First-principles data

crystal & symmetry & theory & volume of the unit cell [Å³] & number of atoms in the cell \\
\hline
Au2CdGeTe4 & I-4 & PBEsol & 494.0 & 16 \\